First-principles data

hexagonal MgCN2 in P63/mmc, hexagonal, Si_N | r2SCAN with HSE06 band edges (remark: further charges may be stable) | transition level above valence band (+3/+1): 1.42 eV | transition level below conduction band (+3/+1): 3.55 eV | transition level above valence band (0/-1): 3.32 eV | transition level below conduction band (0/-1): 1.65 eV
tetragonal ordered Hg0.5Zn0.5Se in I-42d, tetragonal, Li_Zn | r2SCAN+rVV10 with HSE06 band edges | transition level above valence band (0/-1): 0.02 eV | transition level below conduction band (0/-1): 0.98 eV
tetragonal Ag2GaBSe4 in I-4, tetragonal, V_B | r2SCAN with HSE06 band edges (remark: further charges may be stable) | transition level above valence band (+1/0): 0.29 eV | transition level below conduction band (+1/0): 1.64 eV
monoclinic perovskite BiScO3, Sn_Bi | r2SCAN with HSE06 band edges | transition level above valence band (+1/-1): 2.35 eV | transition level below conduction band (+1/-1): 1.54 eV
C in Fd-3m, As on C's site next to O on C's site | r2SCAN | transition level above valence band (+2/+1): 0.05 eV
NaCuZrS3 in Cmcm, Ni on Zr's site | r2SCAN with HSE06 band edges | transition level above valence band (0/-1): 0.28 eV | transition level below conduction band (0/-1): 1.12 eV | transition level above valence band (-1/-2): 0.54 eV | transition level below conduction band (-1/-2): 0.86 eV
LaNbO4 in I41/a, La on Nb's site | r2SCAN with HSE06 band edges (remark: further charges may be stable) | transition level above valence band (0/-1): 1.30 eV | transition level below conduction band (0/-1): 4.48 eV
GaAlP2 in R3m, interstitial Al | r2SCAN with HSE06 band edges (remark: further charges may be stable) | transition level above valence band (+1/0): 2.21 eV | transition level below conduction band (+1/0): 0.05 eV
chalcopyrite MgSnSb2, C_Sb | HSE06 | transition level above valence band (0/-1): 0.02 eV | transition level below conduction band (0/-1): 1.00 eV
chalcopyrite MgGeAs2, Cr_Mg | r2SCAN with HSE06 band edges | transition level above valence band (+1/0): 0.22 eV | transition level below conduction band (+1/0): 1.29 eV | transition level above valence band (0/-1): 1.16 eV | transition level below conduction band (0/-1): 0.35 eV
monoclinic LiGaSi2O6 in C2/c, monoclinic, V_Li | DD-RSH-CAM (remark: further charges may be stable; The perfect crystal gains by a distortion that a defect or a carrier set off in another calculation, so it is probably unstable at 0 K, and these numbers are for the undistorted form) | transition level above valence band (0/-1): 2.62 eV | transition level below conduction band (0/-1): 6.20 eV
tetragonal Ag2AlBS4 in I-4, tetragonal, V_S | r2SCAN with HSE06 band edges (remark: further charges may be stable) | transition level above valence band (+2/0): 0.86 eV | transition level below conduction band (+2/0): 2.37 eV | transition level above valence band (0/-1): 2.48 eV | transition level below conduction band (0/-1): 0.75 eV